First-principles data

Formula  Space group  System  Theory  Surface energy [J/m²]
InAlVF6  P312  (11-20) surface, ending in F over F and F  r2SCAN+U  0.53
(10-13) hexagonal Li$_2$NiPt$_3$ surface  P-62m, No. 189  -  DFT (r2SCAN)  1.54